r2SCAN shifted to the HSE06 gap run on Nb2FeRuAs2 (Pm) finished: theoretical optical absorption onset relative to Eg = 0.99 eV, photon energy hν at the 10 per micron onset of direct absorption = 2.30 eV, α at 589 nm (direct transitions only) = 1.5 per μm, ideal PCE at 0.5 μm absorber thickness (direct transitions only) = 12.7 %
r2SCAN run on UIrGa5 (P4/mmm) finished: enthalpy of formation = -0.48 eV per atom
r2SCAN run on CaPdPtSi2 (I-4m2) finished: imaginary part of the interband dielectric function at 3 eV = 6.7, imaginary part of the interband dielectric function at 5 eV = 7.5
r2SCAN+rVV10 run on LiCeSb2 (P4/nmm) finished: avg. Bader charge (Li) = 0.85 e, avg. Bader charge (Ce) = 1.50 e, avg. Bader charge (Sb) = -1.17 e
r2SCAN run on GdPd3 (Pm-3m) finished: avg. Bader charge (Gd) = 1.57 e, avg. Bader charge (Pd) = -0.52 e
PET-OMAD-S+D3(BJ) (machine-learned potential) run on CaZn4S4Se (R3m) finished: enthalpy of formation = -0.99 eV per atom
HSE06+D3(BJ) run on 2H-SnS2 (P-3m1), at 3 GPa finished: theoretical direct gap Eg,dir = 2.809 eV; vs experiment: SnS2 (CdI2 type (C6), P-3m1) at ambient pressure: smallest direct gap 2.88 eV (direct transition, optical absorption)
r2SCAN run on Ba3MgPtO6 (R-3c), for T = 300 K finished: a-axis κph within one 100 nm crystallite = 2.8 W/mK, intragranular κ_lat along the b axis (grain size 100 nm) = 2.8 W/mK, c-axis lattice thermal conductivity of a single 100 nm grain = 4.8 W/mK